Simulation summary

When V2WCr [Fm-3m] is calculated with DFT-r2SCAN, the mean Bader charge (V) is 0.63 e, the mean Bader charge (W) is -1.22 e and the mean Bader charge (Cr) is -0.04 e. We ran DFT-r2SCAN on Mg3CuO4 [Pm-3m] and found that its mean Bader charge (Cu) is 1.07 e, its mean Bader charge (Mg) is 1.75 e and its mean Bader charge (O) is -1.58 e. We ran DFT-r2SCAN on Mo4InK5O16 [C2/c] and found that its mean Bader charge (K) is 0.88 e, its mean Bader charge (In) is 2.07 e, its mean Bader charge (Mo) is 2.70 e and its mean Bader charge (O) is -1.08 e. We ran DFT-r2SCAN on merwinite (MgCa3Si2O8) and found that its mean Bader charge (Ca) is 1.62 e, its mean Bader charge (Mg) is 1.77 e, its mean Bader charge (Si) is 3.30 e and its mean Bader charge (O) is -1.65 e. We ran DFT-r2SCAN on Sn4AuSr [Cmcm] and found that its mean Bader charge (Sr) is 1.36 e, its mean Bader charge (Au) is -1.00 e and its mean Bader charge (Sn) is -0.09 e. We ran DFT-r2SCAN on beta-ReO2 and found that its mean Bader charge (Re) is 2.16 e and its mean Bader charge (O) is -1.08 e. When PaAgLi2Cl8 [P-1] is calculated with r2SCAN+rVV10, the mean Bader charge (Li) is 0.90 e, the mean Bader charge (Ag) is 0.61 e, the mean Bader charge (Pa) is 2.67 e and the mean Bader charge (Cl) is -0.64 e. We ran DFT-r2SCAN on GaPt3Ca2Si4 [P-4m2] and found that its mean Bader charge (Ca) is 1.42 e, its mean Bader charge (Pt) is -1.88 e, its mean Bader charge (Ga) is 0.21 e and its mean Bader charge (Si) is 0.65 e. When SmNiO3 [Pnma] is calculated with r2SCAN+U, the mean Bader charge (Sm) is 2.21 e, the mean Bader charge (Ni) is 1.43 e and the mean Bader charge (O) is -1.22 e. When C15H12AuNO2 [P-1] is calculated with r2SCAN+rVV10, the mean Bader charge (N) is -1.56 e, the mean Bader charge (H) is 0.07 e, the mean Bader charge (Au) is 0.22 e, the mean Bader charge (C) is 0.19 e and the mean Bader charge (O) is -1.20 e. When SnIn3Te4 [I4/mmm] is calculated with r2SCAN+rVV10, the mean Bader charge (In) is 0.67 e, the mean Bader charge (Sn) is 0.67 e and the mean Bader charge (Te) is -0.67 e. We ran DFT-r2SCAN on W3Ni3C [Fd-3m] and found that its mean Bader charge (W) is 0.95 e, its mean Bader charge (Ni) is -0.37 e and its mean Bader charge (C) is -1.74 e.